Calculated properties

r2SCAN+rVV10 run on tetragonal Bi5Sr8Sb [No. 82] finished: Sb 5p electron count per atom (filled states) = 4.8, centre of gravity of the occupied Sb 5p states with respect to the Fermi energy = -1.09 eV
DFT (r2SCAN) run on orthorhombic TaLu3O7 [No. 63] finished: Lu 5d electron count per atom (filled states) = 1.1, occupied Lu 5d band centre relative to the VBM = -2.87 eV, Lu 4f electron count per atom (filled states) = 14, occupied Lu 4f band centre relative to the VBM = -2.15 eV, Ta 5d electron count per atom (filled states) = 2.3, occupied Ta 5d band centre relative to the VBM = -4.37 eV